DFT results

Within r2SCAN, NiSi2 (Fm-3m) is found to have a work of adhesion at the interface with Mg(0001) calculated with the r2SCAN functional of 1.61 J m⁻².